| crystal | symmetry | theory | formation energy [eV per atom] |
|---|---|---|---|
| PbVO₃Cl | No. 62 | DFT-r2SCAN | -2.10 |